Computed values

## monoclinic Bi2 O2 Se3 Sr2 (C2/m, monoclinic), point defect F<sub>Se</sub>, Wyckoff 4i, x = 0.37, y = 0, z = 0.29, growth conditions giving the defect its lowest formation energy
r2SCAN with HSE06 band edges results
remark: further charges may be stable
energy of formation for net charge 0 with the electron chemical potential at the VBM: 1.50 eV
energy of formation for net charge -1 with the electron chemical potential at the VBM: 2.45 eV

## trigonal Ca1 Sb2 Zn2 (P-3m1, trigonal), point defect Li<sub>Zn</sub>, growth conditions giving the lowest defect formation energy
r2SCAN+rVV10 with HSE06 band edges results
remark: Its formation energy is below zero at every Fermi level, so either the crystal takes up this defect in bulk, or a competing phase that would limit it isn't listed
energy of formation for net charge 0 with the electron chemical potential at the VBM: -0.13 eV
energy of formation for net charge -1 with the electron chemical potential at the VBM: -0.12 eV

## RuAsSe (P21), N on Se's site, site 2a at 0.16 0.37 0.57, in the growth that favours it most
r2SCAN with HSE06 band edges results
remark: further charges may be stable
energy of formation for net charge -1 with the electron chemical potential at the VBM: 4.01 eV

## Si2ON2 (Cmc21), Ru on Si's site, in the growth that favours it most
r2SCAN with HSE06 band edges results
energy of formation for net charge -4 with the electron chemical potential at the VBM: 25.80 eV

## tetragonal Ca2 Ge7 O16 (P-4b2, tetragonal), point defect Pm<sub>Ca</sub>, growth conditions giving the lowest defect formation energy
r2SCAN with HSE06 band edges results
remark: further charges may be stable
energy of formation for net charge +1 with the electron chemical potential at the VBM: -3.38 eV

## Wadsley–Roth Nb<sub>9</sub>O<sub>21</sub>(PO<sub>4</sub>) (I-4, tetragonal), point defect v<sub>O</sub>, Wyckoff position 8g (0.18, 0.78, 0.02), chemical potential limit giving the lowest defect formation energy
r2SCAN with HSE06 band edges results
remark: further charges may be stable; By its imaginary polar vibration the perfect crystal would distort at 0 K, and these numbers are for the undistorted form
energy of formation for net charge +2 with the electron chemical potential at the VBM: -5.56 eV
energy of formation for net charge +1 with the electron chemical potential at the VBM: -1.88 eV
energy of formation for net charge 0 with the electron chemical potential at the VBM: 1.81 eV

## Ca2Al2O5 (Fmmm), Li on Ca's site, in the growth that favours it most
r2SCAN with HSE06 band edges results
remark: further charges may be stable
energy of formation for net charge 0 with the electron chemical potential at the VBM: 1.66 eV
energy of formation for net charge -1 with the electron chemical potential at the VBM: 2.72 eV

## pyrochlore-type scandium disilicate, point defect Sc<sub>i</sub>, growth conditions giving the lowest defect formation energy
r2SCAN with HSE06 band edges results
remark: further charges may be stable
energy of formation for net charge +3 with the electron chemical potential at the VBM: -4.10 eV
energy of formation for net charge +2 with the electron chemical potential at the VBM: -0.32 eV
energy of formation for net charge +1 with the electron chemical potential at the VBM: 3.69 eV

## chalcopyrite AgGaS2 (I-42d), Eu on Ag's site, in the growth that favours it most
r2SCAN with HSE06 band edges results
remark: further charges may be stable
energy of formation for net charge +1 with the electron chemical potential at the VBM: 0.08 eV

## beta-silver metavanadate (Cm, monoclinic), point defect Cl<sub>O</sub>, 2a site at x = 0.43, y = 0, z = 0.85, in equilibrium with the competing phases the host would decompose into
r2SCAN with HSE06 band edges results
remark: further charges may be stable
energy of formation for net charge 0 with the electron chemical potential at the VBM: 1.24 eV
energy of formation for net charge -1 with the electron chemical potential at the VBM: 5.02 eV

## Ag2GeO3 (P212121), V on Ge's site, in equilibrium with the phases into which the crystal would decompose
r2SCAN with HSE06 band edges results
energy of formation for net charge 0 with the electron chemical potential at the VBM: 1.05 eV

## monoclinic As1 Ir1 Sb1 (P2<sub>1</sub>/c, monoclinic), point defect Ge<sub>As</sub>, growth conditions giving the lowest defect formation energy
r2SCAN with HSE06 band edges results
energy of formation for net charge 0 with the electron chemical potential at the VBM: 0.53 eV
energy of formation for net charge -1 with the electron chemical potential at the VBM: 0.54 eV

## orthorhombic aluminum tetraoxycarbide (Cmc2<sub>1</sub>, orthorhombic), point defect v<sub>C</sub>, growth conditions giving the lowest defect formation energy
r2SCAN with HSE06 band edges results
remark: further charges may be stable
energy of formation for net charge +2 with the electron chemical potential at the VBM: -1.36 eV
energy of formation for net charge +1 with the electron chemical potential at the VBM: 0.96 eV
energy of formation for net charge 0 with the electron chemical potential at the VBM: 4.17 eV
energy of formation for net charge -1 with the electron chemical potential at the VBM: 8.55 eV
energy of formation for net charge -2 with the electron chemical potential at the VBM: 13.82 eV

## cubic Ca6 O8 Sn1 (Fm-3m, cubic), point defect H<sub>i</sub>, growth conditions giving the lowest defect formation energy
r2SCAN with HSE06 band edges results
energy of formation for net charge +1 with the electron chemical potential at the VBM: -2.09 eV
energy of formation for net charge 0 with the electron chemical potential at the VBM: 1.97 eV
energy of formation for net charge -1 with the electron chemical potential at the VBM: 5.79 eV

## cubic Mg3 P8 Si6 (P4<sub>3</sub>32, cubic), point defect O<sub>P</sub>, Wyckoff position 24e (0.11, 0.14, 0.38), at the chemical potential limit most favorable to the defect
r2SCAN with HSE06 band edges results
energy of formation for net charge +1 with the electron chemical potential at the VBM: 0.23 eV
energy of formation for net charge 0 with the electron chemical potential at the VBM: 2.50 eV
energy of formation for net charge -1 with the electron chemical potential at the VBM: 3.94 eV

## CdIn2GeAs4 (I-42m), As vacancy, in the growth that favours it most
r2SCAN+rVV10 with HSE06 band edges results
energy of formation for net charge +3 with the electron chemical potential at the VBM: 2.30 eV
energy of formation for net charge +2 with the electron chemical potential at the VBM: 2.22 eV
energy of formation for net charge +1 with the electron chemical potential at the VBM: 1.75 eV
energy of formation for net charge 0 with the electron chemical potential at the VBM: 2.06 eV
energy of formation for net charge -1 with the electron chemical potential at the VBM: 2.51 eV
energy of formation for net charge -2 with the electron chemical potential at the VBM: 3.72 eV